First-principles data

compound & space group & case & method & Sommerfeld parameter γ [mJ/(mol K²)] \\
\hline
Ni$_{2}$AuCu & P4/mmm, tetragonal & - & PBEsol+DMFT & 37.884 \\
HfNi$_{2}$Si$_{2}$ & I4/mmm, tetragonal & P = 10 GPa & PBEsol+DMFT & 5.575 \\
HfRuCo$_{4}$ & F$\bar{4}$3m, cubic & - & PBEsol+DMFT & 77.22 \\
Mn$_{3}$Pt & Pm$\bar{3}$m, cubic & +1% (110) biaxial strain & PBEsol+DMFT & 89.36 \\
Ti$_{2}$VSi$_{2}$ & P4/mbm, tetragonal & - & PBEsol+DMFT & 7.580 \\
RhCo2Ni8 & C2/m & -2.4% biaxial strain in the (010) plane & PBEsol+DMFT & 178.8 \\
ScNbAs & P4/nmm, tetragonal & - & PBEsol+DMFT & 3.603 \\
FeCoAl$_{2}$ & - & thin film exposing the (110) face, roughly 8 Å in thickness, outermost Co sites occupied by Ir & PBEsol+DMFT & 25.240 \\
VSnSe$_3$Te & Cm, #8 & on the lattice of VPtSe3Te & PBEsol+DMFT & 30.120 \\
Ti$_{6}$InSn & Pm$\bar{3}$, cubic & - & PBEsol+DMFT & 42.728 \\
Ti$_{4}$In$_{5}$AgAl$_{6}$ & Fmmm, orthorhombic & - & PBEsol+DMFT & 21.20 \\
Nb$_{2}$Ru (001) & I4/mmm, tetragonal & 4.8 Å thick film & PBEsol+DMFT & 12.870 \\
Mo3Co4Sn2 & P-3m1 & +2.25% shear strain between [1-100] and [0001] & PBEsol+DMFT & 102.24 \\
Zr$_{6}$AlCrO$_{2}$ & Amm2, orthorhombic & - & PBEsol+DMFT & 20.27 \\
Zr$_{5}$Rh$_{4}$Co & P4/mmm, tetragonal & - & PBEsol+DMFT & 25.19 \\
NbMoInC & P$\bar{3}$m1, trigonal & - & PBEsol+DMFT & 5.412 \\
CaRh$_{2}$Si$_{2}$ (100) & I4/mmm, tetragonal & 4.0 Å thick film & PBEsol+DMFT & 4.585 \\
MnB$_{4}$ & Immm, orthorhombic & under +1.5% shear between [001] and [100] & PBEsol+DMFT & 10.655 \\
MoSi2-type Zr$_{2}$Pd & I4/mmm, tetragonal & under +3% shear between [110] and [001] & PBEsol+DMFT & 5.433 \\
RuIrCuAl & P4mm, tetragonal & - & PBEsol+DMFT & 9.160 \\
KRh$_{2}$P$_{2}$ (101) & I4/mmm, tetragonal & 3.7 Å thick film & PBEsol+DMFT & 6.455 \\
CuAsSe$_{4}$ & C2/m, monoclinic & - & PBEsol+DMFT & 7.008 \\
Ti$_{2}$N & P$\bar{3}$m1, trigonal & - & PBEsol+DMFT & 11.199 \\
LaCuO$_{3}$ & Pm$\bar{3}$m, cubic & P = 4 GPa & PBEsol+DMFT & 3.285 \\
ScRuCo2C & P4/mmm & +2% biaxial strain in the (001) plane & PBEsol+DMFT & 17.955 \\
LaNi$_{2}$GeSb & P4/nmm, tetragonal & - & PBEsol+DMFT & 6.790 \\
α-Sr2VO4 & I4/mmm & -0.75% biaxial strain in the (001) plane & PBEsol+DMFT & 31.395 \\
Ta$_{5}$MoSi$_{8}$ & Amm2, orthorhombic & - & PBEsol+DMFT & 15.16 \\
TaVGe & Pnma & (010) surface, 3.4 Å film & PBEsol+DMFT & 8.223 \\
Mo$_{3}$S$_{2}$Se$_{4}$ & P$\bar{3}$m1, trigonal & - & PBEsol+DMFT & 8.307 \\
Rh$_{3}$Al & P4/mbm, tetragonal & lattice parameters set to Pd$_{3}$Al values & PBEsol+DMFT & 8.840 \\
CoCu$_{2}$ (001) & P2/m, monoclinic & 12.3 Å thick film & PBEsol+DMFT & 40.26 \\